According to r2SCAN, ZrLi2TeO6 (R3) (calculated at 600 K) has a median MFP of heat-carrying phonons of 13 nm, a thermal-conductivity-weighted median phonon group velocity of 4.1 km/s and a κ-weighted median phonon relaxation time of 2.6 ps.